Calculated properties

With MACE-MPA-0 (machine-learned potential), we obtain for TiCrPd4 (C2/m) (remark: not the ground state) a volume of the conventional unit cell of 182.6 Å³ and a number of atoms in the cell of 12.

Calculations on MgTe2 (No. 164) with vdW-DF3-opt2 yield a unit cell volume (3 atoms) of 86.49 Å³.

With PET-OMat-S (machine-learned potential), we obtain for HfMoN2 (No. 187) a unit-cell volume (4 atoms) of 43.74 Å³ and a volume per atom of 10.93 Å³.

Calculations on PaOTe (No. 129) with r2SCAN yield a conventional cell volume (Z = 2) of 140.3 Å³.

With PBEsol, we obtain for Ag3InP2O8 (No. 12) a unit cell volume of 354.6 Å³ and a number of formula units Z of 2.

With r2SCAN, we obtain for Pb2Zn2S3Te (No. 6) a volume of the unit cell of 211.8 Å³, a number of formula units Z of 1 and a volume per atom of 26.47 Å³.

Calculations on CaBiPO6 (P312) with r2SCAN yield a unit-cell volume (Z = 1) of 111.2 Å³ and a volume per atom of 12.35 Å³.

With vdW-DF3-opt1, we obtain for BaSrGe4P4 (P2/m) a unit cell volume of 226.0 Å³ and a number of atoms in the cell of 10.

Calculations on NiCu2Al4 (No. 139) with MS1 yield a volume of the unit cell of 193.3 Å³ and a number of atoms in the cell of 14.

Calculations on SnSe2 (No. 166) with rev-vdW-DF2 yield a volume of the conventional unit cell (hexagonal axes) of 475.5 Å³ and a number of atoms in the cell of 18.

With PBEsol, we obtain for NbRuCuAl (No. 216) a unit-cell volume of 227.5 Å³ and a number of formula units Z of 4.

With r2SCAN, we obtain for Na2ScSbSe2S2 (No. 10) a volume of the conventional unit cell of 183.5 Å³ and a number of formula units Z of 1.

With PBEsol, we obtain for CaPtGa6 (No. 123) a unit cell volume of 149.0 Å³ and a number of formula units Z of 1.

Calculations on LiRuP2O6 (No. 146) with r2SCAN yield a volume of the conventional unit cell (hexagonal axes, Z = 3) of 487.4 Å³.

Calculations on HfPt5 (No. 216) with PBE yield a cell volume V (24 atoms) of 405.3 Å³.

Calculations on Cu2NiSiSe2Te2 (No. 5) with PET-OMat-S (machine-learned potential) yield a unit-cell volume (16 atoms) of 368.6 Å³.